Computed values

1. cubic As1 Ni1 Zn1 in #216: PBEsol+DMFT maximum PM-phase persistent d-shell moment 0.049 μ_B, maximum instantaneous local moment of a d shell 0.944 μ_B
2. Heusler NbNi2Sn: PBEsol+DMFT maximum PM-phase persistent d-shell moment 0.112 μ_B, maximum instantaneous local moment of a d shell 1.726 μ_B, ratio of the quasiparticle effective mass to the band mass 1.219
3. MnCo3Al2Ga2 in P4/mmm, 4 + 4 superlattice: PBEsol+DMFT maximum PM-phase persistent d-shell moment 2.155 μ_B, maximum instantaneous local moment of a d shell 2.710 μ_B
4. monoclinic Co2 Ni1 P6 Si3 in #5: PBEsol+DMFT maximum PM-phase persistent d-shell moment 0.302 μ_B, maximum instantaneous local moment of a d shell 1.423 μ_B, ratio of the quasiparticle effective mass to the band mass 1.371